formula & space group & functional & result \\
\hline
NaLi2Sb & I-4m2, no. 119 & r2SCAN meta-GGA & magnetic moment 0.0 μB per atom \\
Sr2CoTcO6 & P-1, no. 2 & r2SCAN+U & density 5.82 g/cm³; energy above competing phases -26 meV/atom; states at Fermi level 0.22 per eV per atom \\